{"formula": "AgAl3", "sg": "R-3m", "xc": "PBEsol", "lowest optical phonon at the zone centre (negative if imaginary) [cm⁻¹]": 86.10, "mean linear thermal expansion coefficient at 300 K [10⁻⁶/K]": 18.23, "mean Grüneisen parameter at 300 K": 2.132, "heat capacity at constant pressure at 300 K [J/(mol K)]": 96.92, "entropy at 298.15 K [J/(mol K)]": 123.24}
{"formula": "tetragonal GaZn2Nb", "sg": "P4_2/mmc", "xc": "PBEsol, harmonic", "ratio of the lowest phonon gap's upper edge to its lower (1 if there is no gap) by PBEsol": 1, "zero-point energy by PBEsol [meV per atom]": 31.7, "vibrational entropy at 298 K by PBEsol [J/(mol K)]": 126.8}
{"formula": "orthorhombic FeMgSiO4", "sg": "Imma", "case": "element: Si", "xc": "PBEsol, harmonic", "ratio of the lowest phonon gap's upper edge to its lower (1 if there is no gap) by PBEsol": 1.35, "zero-point energy by PBEsol [meV per atom]": 78.0, "vibrational entropy at 298 K by PBEsol [J/(mol K)]": 106.4, "harmonic heat capacity at 298 K by PBEsol [J/(mol K)]": 123.9, "mean frequency of Si's vibrations by PBEsol [cm⁻¹]": 539, "root-mean-square displacement of Si along one axis at 298 K by PBEsol [Å]": 0.058}
{"formula": "tetragonal Pd2TbP2", "sg": "I4/mmm", "xc": "PBEsol, quasi-harmonic to first order, at constant pressure, with the electrons' part, if any", "heat capacity at constant pressure at 300 K by PBEsol [J/(mol K)]": 120.0}
{"formula": "monoclinic Ag3F2", "sg": "C2/m", "xc": "PBEsol, quasi-harmonic to first order, at constant pressure", "heat capacity at constant pressure at 300 K by PBEsol [J/(mol K)]": 120.0}
{"formula": "hexagonal TlPdCa", "sg": "P-62m", "xc": "PET-OMAD, quasi-harmonic to first order, at constant pressure, on a structure that the potential relaxed and DFT didn't", "heat capacity at constant pressure at 300 K by a learned potential [J/(mol K)]": 74.4}
{"formula": "wurtzite indium(III) antimonide (InSb)", "case": "starting prototype: wurtzite", "xc": "PBEsol", "entropy at 298.15 K [J/(mol K)]": 89.38, "measured": "InSb (F-43m): standard entropy 87.2 J/(mol K) (298 K)"}
{"formula": "ZnHgSe2", "sg": "P-4m2", "xc": "PBEsol", "mean linear thermal expansion coefficient at 300 K [10⁻⁶/K]": 5.790, "mean Grüneisen parameter at 300 K": 0.641, "heat capacity at constant pressure at 300 K [J/(mol K)]": 96.28, "entropy at 298.15 K [J/(mol K)]": 171.96}
{"formula": "trigonal GaAlScN3", "sg": "P3m1", "xc": "PET-OMAD-S (machine-learned potential)", "lowest optical phonon at the zone centre (negative if imaginary) [cm⁻¹]": 140.6, "mean linear thermal expansion coefficient at 300 K [10⁻⁶/K]": 8.924, "thermal expansion coefficient across the c axis at 300 K [10⁻⁶/K]": 9.090, "thermal expansion coefficient along the c axis at 300 K [10⁻⁶/K]": 8.591, "mean Grüneisen parameter at 300 K": 1.877, "heat capacity at constant pressure at 300 K [J/(mol K)]": 113.52}
{"formula": "cubic barium aluminum tantalate (Ba2AlTaO6)", "sg": "Fm-3m", "xc": "PBEsol", "lowest optical phonon at the zone centre (negative if imaginary) [cm⁻¹]": 135.2, "mean linear thermal expansion coefficient at 300 K [10⁻⁶/K]": 8.280, "mean Grüneisen parameter at 300 K": 1.673, "heat capacity at constant pressure at 300 K [J/(mol K)]": 199.9, "entropy at 298.15 K [J/(mol K)]": 201.8}
{"formula": "rutile germania (GeO2)", "sg": "P4_2/mnm", "xc": "PBEsol", "lowest optical phonon at the zone centre (negative if imaginary) [cm⁻¹]": 150.7, "mean linear thermal expansion coefficient at 300 K [10⁻⁶/K]": 5.471, "thermal expansion coefficient across the c axis at 300 K [10⁻⁶/K]": 6.882, "thermal expansion coefficient along the c axis at 300 K [10⁻⁶/K]": 2.647, "mean Grüneisen parameter at 300 K": 1.196, "heat capacity at constant pressure at 300 K [J/(mol K)]": 52.35, "measured": "linear thermal expansion coefficient 4.51 10⁻⁶/K (tetragonal, 300 K, directional average), linear thermal expansion coefficient 7.01 10⁻⁶/K (tetragonal, in the basal plane, 300 K), linear thermal expansion coefficient 1.61 10⁻⁶/K (tetragonal, along c, 300 K), Grüneisen parameter 1.166 (rutile, 293 K, thermal, from Hill average bulk modulus, ultrasonic pulse), heat capacity 50.166 J/(mol K) (crII, 298.15 K)"}
{"formula": "hexagonal Ni2LaSbO6", "sg": "P6_3/m", "xc": "PET-OMat, harmonic (on a structure that the potential relaxed and DFT didn't)", "ratio of the lowest phonon gap's upper edge to its lower (1 if there is no gap) by a learned potential": 1, "zero-point energy by a learned potential [meV per atom]": 61.7, "vibrational entropy at 298 K by a learned potential [J/(mol K)]": 198, "harmonic heat capacity at 298 K by a learned potential [J/(mol K)]": 198}